C7H10F6O3 [P21] by r2SCAN+rVV10 → hole mass (along a) 2.7 m_e, hole mass (along b) 16 m_e
Bi<sub>2</sub>CoO<sub>6</sub>Ti [R3] by r2SCAN+U → hole mass (in the ab plane) 2.9 m_e
Ag2CeSe4Tl2 [C2/m, #12] by r2SCAN+rVV10 → hole mass (along b) 0.75 m_e, hole mass (at 21° from [10−1]) 3.7 m_e, hole mass (at 17° from [101]) 6.8 m_e
Cs2LaInBr6 [P21/c] by r2SCAN+rVV10 → hole mass (at 6° from the normal to the ab plane) 0.87 m_e, hole mass (at 6° from a) 1.1 m_e, hole mass (along b) 1.3 m_e
C<sub>18</sub>H<sub>17</sub>F<sub>3</sub>N<sub>2</sub> [P-1] by r2SCAN+rVV10 → hole mass (at 7° from a) 9.6 m_e, hole mass (at 7° from [1−1−1]) 44 m_e, hole mass (at 13° from [01−1]) 49 m_e
NH4Be(NH3)F3·NH3 [P212121] by r2SCAN+rVV10 → hole mass (along a) 7.0 m_e
GdINa<sub>2</sub>O<sub>6</sub> [P2<sub>1</sub>/c] by r2SCAN → hole mass (at 18° from the normal to the ab plane) 3.5 m_e, hole mass (along b) 4.1 m_e, hole mass (at 18° from a) 6.5 m_e
BiCd<sub>2</sub>K<sub>3</sub>O<sub>6</sub> [C2/m] by r2SCAN → hole mass (at 6° from a) 2.2 m_e, hole mass (along b) 4.7 m_e, hole mass (at 6° from the normal to the ab plane) 7.8 m_e